Computed values

NbP6O12 [R-3] by DFT (PBEsol) => cell volume (hexagonal axes, Z = 3) 861.0 Å³, volume per atom 15.11 Å³
Rb4LiPa3S8 [R-3m] by r2SCAN+rVV10 => cell volume (hexagonal axes, Z = 3) 1309 Å³
Sr2CuRuFe2Si4 [C222] by r2SCAN+rVV10 => cell volume (Z = 2) 347.0 Å³
B2 CoFe [Pm-3m] by PW91 => cell volume 23.11 Å³, number of atoms in the cell 2, volume per atom 11.56 Å³